{"compound": "rhombohedral bismuth(III) selenide", "method": "r2SCAN0", "volume of the unit cell (hexagonal axes, 15 atoms) [Å³]": 447.6}
{"compound": "tetragonal Ba2Al7Sn", "space_group": "P-4m2", "method": "r²SCAN", "unit cell volume (10 atoms) [Å³]": 245.9}
{"compound": "rhombohedral In3AlN4", "space_group": "R3m", "method": "PET-OMAD-S (machine-learned potential)", "cell volume V (hexagonal axes) [Å³]": 341.4, "number of formula units Z": 3}
{"compound": "As2TeSe2", "space_group": "Pmn21", "method": "r²SCAN", "unit-cell volume (Z = 2) [Å³]": 323.7}
{"compound": "monoclinic ordered Al0.25Ga0.75P0.5As0.5", "space_group": "Cm", "method": "GFN1-xTB (tight binding)", "unit cell volume [Å³]": 363.1, "number of atoms in the cell": 16, "volume per atom [Å³]": 22.70}
{"compound": "orthorhombic Zr3NbO8", "space_group": "Pmmm", "method": "GGA-PBEsol", "unit cell volume (Z = 1) [Å³]": 127.9, "volume per atom [Å³]": 10.66}
{"compound": "rhombohedral InVO3", "space_group": "R-3", "method": "PBEsol+U", "unit-cell volume (hexagonal axes, 30 atoms) [Å³]": 660.4}
{"compound": "RuTeCl", "space_group": "P-1", "method": "rev-vdW-DF2", "cell volume (6 atoms) [Å³]": 132.2}
{"compound": "monoclinic Zn3AsBr3", "space_group": "Pm", "method": "r2SCAN+D3(BJ)", "conventional cell volume (Z = 1) [Å³]": 187.0}
{"compound": "trigonal lutetium scandate", "space_group": "P3m1", "method": "r²SCAN", "unit cell volume (Z = 1) [Å³]": 59.50, "volume per atom [Å³]": 11.90}
{"compound": "LaCu3Al2", "space_group": "P6/mmm", "method": "PET-MAD-S 1.6 (machine-learned potential)", "volume of the unit cell [Å³]": 99.64, "number of atoms in the cell": 6}
{"compound": "monoclinic scandium disilicide", "space_group": "P21/m", "method": "AM05", "cell volume (6 atoms) [Å³]": 96.60}